InSbTe3 (R3m), element: Sb; PBEsol, harmonic, at constant volume; harmonic heat capacity at 298 K by PBEsol: 122.5 J/(mol K)
OsSb2 (Pnnm), element: Sb; PBEsol, harmonic, at constant volume; harmonic heat capacity at 298 K by PBEsol: 71.1 J/(mol K)
La4Cu (I4/m); PBEsol, harmonic, at constant volume; harmonic heat capacity at 298 K by PBEsol: 123.5 J/(mol K)
WIr (#10); PBEsol, harmonic, at constant volume; harmonic heat capacity at 298 K by PBEsol: 47.6 J/(mol K)